orthorhombic Cs$_{2}$GeSbAs (Ima2) by HSE06 -> calculated E$_{g}$ (direct) 1.62 eV
PbCN2 (Pnma) by HSE06 -> calculated E$_{g}$ (direct) 2.88 eV, calculated electronic band gap E$_{g}$ with SOC included 2.40 eV
trigonal SnB$_{2}$O$_{3}$F$_{2}$ (P31m) by r2SCAN+rVV10 -> calculated E$_{g}$ (direct) 5.19 eV
chalcopyrite BeSiN$_{2}$ (I$\bar{4}$2d) by HSE06 -> calculated E$_{g}$ (direct) 4.87 eV
Li2CuFeO4 (I-4m2) by r2SCAN+U -> calculated E$_{g}$ (direct) 0.65 eV
trigonal ScAlN$_{2}$ (P3m1) by HSE06 -> calculated E$_{g}$ (direct) 4.58 eV
monoclinic AgAuCl$_{4}$ (C2/c) by HSE06 -> calculated E$_{g}$ (direct) 1.96 eV
monoclinic Li$_{2}$CoAlO$_{4}$ (C2/m) by r2SCAN+U -> calculated E$_{g}$ (direct) 3.16 eV
monoclinic NaLaAlF$_{7}$ (P2$_{1}$) by r2SCANh -> calculated E$_{g}$ (direct) 8.96 eV, theoretical density 4.17 g/cm³, decomposition energy (negative if stable) 33 meV per atom
cubic Rb$_{2}$KGaF$_{6}$ by HSE06 -> calculated E$_{g}$ (direct) 8.46 eV
K2BeS2 (Ibam) by HSE06 -> calculated E$_{g}$ (direct) 4.52 eV
triclinic K$_{5}$Na$_{7}$O$_{6}$ (P1) by HSE06 -> calculated E$_{g}$ (direct) 3.11 eV
double perovskite Cs$_{2}$LiLuCl$_{6}$ by HSE06 -> calculated E$_{g}$ (direct) 6.72 eV
CsKHfCl6 (F-43m) by HSE06 -> calculated E$_{g}$ (direct) 5.52 eV
orthorhombic TlBeF$_{3}$ (Cmc2$_{1}$) by HSE06 -> calculated E$_{g}$ (direct) 5.82 eV
rhombohedral Ce$_{5}$Sm$_{2}$O$_{13}$ (R3m) by HSE06 (remark: 4f levels left out) -> calculated E$_{g}$ (direct) 2.83 eV
KNaO (Fddd) by r2SCANh -> calculated E$_{g}$ (direct) 3.06 eV, theoretical density 2.45 g/cm³, decomposition energy (negative if stable) 57 meV per atom
YbSbO4 (I41md) by HSE06 -> calculated E$_{g}$ (direct) 2.76 eV, theoretical density 7.69 g/cm³
NaYO2 (C2/c) by HSE06 -> calculated E$_{g}$ (direct) 5.97 eV
2H-CuFeO$_{2}$ (P6$_{3}$/mmc) by r2SCAN+U -> calculated E$_{g}$ (direct) 0.93 eV
orthorhombic PbMoSe$_{3}$ (Pma2) by HSE06 -> calculated E$_{g}$ (direct) 1.10 eV
hexagonal BaAgP (P$\bar{6}$m2) by HSE06 -> calculated E$_{g}$ (direct) 1.36 eV, theoretical density 5.83 g/cm³, decomposition energy (negative if stable) 22 meV per atom
α-CsPbI$_{3}$ by HSE06 -> calculated E$_{g}$ (direct) 1.76 eV
monoclinic LiSnMoF$_{6}$ (Cm) by r2SCAN -> calculated E$_{g}$ (direct) 2.62 eV